Computed values

According to LDA, NbAsP (P4/nmm, tetragonal) has a conventional cell volume of 93.13 Å³ and a number of formula units Z of 2. According to PET-MAD-S 1.6 (machine-learned potential), Ba2LuTaO6 (Fm-3m) has a cell volume V of 586.7 Å³, a number of formula units Z of 4 and a volume per atom of 14.67 Å³. According to PBEsol, Pb2CaLi (F-43m, cubic) has a unit cell volume (16 atoms) of 440.7 Å³ and a volume per atom of 27.55 Å³. According to LDA, B4Si (R-3m, rhombohedral) has a volume of the conventional unit cell (hexagonal axes) of 399.4 Å³ and a number of formula units Z of 9. According to mBEEF, Ti4MoCN2 (P-6m2) has a volume of the unit cell of 91.82 Å³ and a number of atoms in the cell of 8. At the MS1 level, Al4CuTi (Cmmm, orthorhombic) shows a cell volume V (Z = 2) of 216.6 Å³. At the CHGNet 0.3.0 (machine-learned potential) level, ZrBaO3 (I4/m, tetragonal) shows a unit-cell volume (Z = 8) of 724.9 Å³ and a volume per atom of 18.12 Å³. According to optB88-vdW, Ca3Sr (Pm-3m) has a volume of the unit cell of 178.4 Å³, a number of formula units Z of 1 and a volume per atom of 44.59 Å³. According to vdW-DF-cx, Rb2Zn3Se4O12 (P2_1/c, monoclinic) has a unit cell volume of 1457 Å³ and a number of formula units Z of 4. According to PET-OMat-S (machine-learned potential), ZrRuN2 (P-6m2, hexagonal) has a unit cell volume (Z = 1) of 44.33 Å³. At the PBEsol level, NbAlO4 (P2_1, monoclinic) shows a conventional cell volume of 117.3 Å³ and a number of atoms in the cell of 12. At the r²SCAN level, UNa4S5 (I4/m, tetragonal) shows a unit cell volume of 444.0 Å³ and a number of atoms in the cell of 20. According to r²SCAN+D4, Fr5HBr4 (I4/m) has a volume of the conventional unit cell (20 atoms) of 968.6 Å³ and a volume per atom of 48.43 Å³. According to r²SCAN, GaRh2Sc (Fm-3m, cubic) has a conventional cell volume (Z = 4) of 236.5 Å³. According to r²SCAN+SOC, orthorhombic RuB2 has a volume of the unit cell (6 atoms) of 53.78 Å³. According to SevenNet-l3i5 (machine-learned potential), rock-salt CdS (Fm-3m, cubic) has a conventional cell volume of 166.9 Å³, a number of formula units Z of 4 and a volume per atom of 20.86 Å³.